According to DFT-HSE06, a Ca-site vacancy in CaSi(BO$_{3}$)$_{2}$ [No. 148] has a transition level ε(0/2−) measured from the VBM of 1.68 eV and a transition level ε(0/2−) measured down from the CBM of 6.17 eV.
According to r2SCAN with HSE06 band edges, interstitial H in monoclinic Y$_{2}$O$_{3}$ has a transition level ε(+/−) measured from the VBM of 3.45 eV and a transition level ε(+/−) measured down from the CBM of 2.16 eV.